Formula; Space group; Theory; Result
Ag2P; Fm-3m; PET-MAD-S 1.6 (machine-learned potential); "volume of the conventional unit cell 222.8 Å³; number of atoms in the cell 12"
L12 ScPd3; Pm-3m; LDA; "volume of the conventional unit cell (Z = 1) 59.49 Å³; volume per atom 14.87 Å³"
HP1-SiS2; P21/c; HSE06+D3; "volume of the conventional unit cell 286.5 Å³; number of atoms in the cell 12; volume per atom 23.88 Å³"
NbFeAs; Pnma; r²SCAN; "volume of the conventional unit cell 176.0 Å³; number of atoms in the cell 12"